Simulation summary

Compound  Symmetry  Functional  Mean atomic volume [Å3/atom]
FeBi  P-1  r2SCAN+rVV10  23.8